Computed values

[DFT (r2SCAN)] Na2MnSnS4 (space group I-4): unit cell volume (16 atoms) = 405.3 Å³
[DFT (r2SCAN)] monoclinic Na4Ti5O12 (space group C2/m, no. 12): unit cell volume = 519.1 Å³, number of atoms in the cell = 42